Computed values

We ran DFT (r2SCAN) on Lu3CmS6 (space group P21/m) and found that its atomic volume is 22.4 Å³ per atom.
When Al6As5Sb (space group C222) is calculated with PET-OMAD-S+D3(BJ) (machine-learned potential), the atomic volume is 23.2 Å³ per atom.
We ran PET-MAD-S 1.6 (machine-learned potential) on InB4N3P2 (space group R3m) and found that its atomic volume is 10.1 Å³ per atom.
We ran DFT-PBEsol on TiRhIrIn (space group F-43m) and found that its atomic volume is 15.4 Å³ per atom.